First-principles data

hexagonal Mo4 P5 Re1 (P6̄m2) by r2SCAN with the coupling to phonons => r2SCAN Sommerfeld coefficient 12.29 mJ/(mol K²)
Ga1 S1 Sb1 Se2, sheet, bilayer, parallel stacking, Se over S by PET-MAD-S 1.6+D3(BJ) (machine-learned potential) => bilayer E_bind per unit area 0.214 J/m^2
CaAl2Se4 (Cccm) by DFT (r2SCAN) => theoretical density 3.83 g/cm^3, energy of cohesion 4.17 eV per atom
Mg5Rh8As3 (Pm-3m) by DFT (PBEsol) => direction-averaged CLTE (PBEsol, full QHA, T = 300 K) 15.3 10⁻⁶/K, magnitude ratio of negative to positive mode contributions to the CTE at room temperature (PBEsol) 0.0 %
tetragonal As1 Bi1 O4 (I4₁/amd) by DD-RSH-CAM with spin-orbit coupling => computed VBM–CBM gap 5.00 eV
BaSrF4 (P4/mmm) by DFT (PBE) => volume per atom 18.7 A^3/atom
tetragonal Ba2 Se4 Zr1 (I4/mmm) by r2SCAN+rVV10 => computed minimum vertical gap between the valence and conduction bands 0.72 eV
Th2RuI2 (P-3m1) by DFT (r2SCAN) => solar absorptivity of a planar surface 63 %, localized surface plasmon resonance quality factor −ε_1/ε_2 at 633 nm 0.00, reflectance at 633 nm 36 %, visible light transmittance of a film 10 nm thick 38 %
half-Heusler TiCoSb (F4̄3m), start: r²SCAN by G0W0@r2SCAN => smallest direct energy gap from single-shot GW with r²SCAN orbitals and eigenvalues 1.90 eV, difference between the direct and fundamental band gaps (G0W0 from r2SCAN) 0.58 eV
cubic In1 Nb6 Rh1 (Pm3̄) by linear response in r2SCAN => dimensionless e-ph coupling constant 1.35
hexagonal Fe3 S4 V1 (P6₃mc) by r2SCAN+rVV10 => theoretical density 4.88 g/cm^3, energy relative to competing phases 10 meV/atom, energy of cohesion 4.73 eV per atom
tetragonal In2 Te3 Yb1 (I4/mmm) by the free ion's multiplets => free-ion μ_eff of the f ion at room temperature 0.00 μB
orthorhombic F5 Pb1 Sb1 (Amm2) by PBE0 => net magnetization 0.00 μ_B/atom
GdCu2I5 (C2/c) by DFT (r2SCAN) => volume per atom 35.1 A^3/atom
EuAl2 (Fd-3m) by DFT (r2SCAN) => computed VBM–CBM gap 0.00 eV
monoclinic Ba1 Cs4 I6 (C2/m) by r2SCAN+rVV10 => wavenumber of the softest optical phonon 23 cm-1, phonon ω_max 114 cm-1